Simulation summary

GePO₃F (P2₁/c, no. 14); r²SCAN+rVV10; unit cell volume 337.7 Å³; number of atoms in the cell 24